{"compound": "Y3InO6", "space_group": "Ia-3", "method": "DFT-r2SCAN", "magnetic moment [μB per formula unit]": 0.00}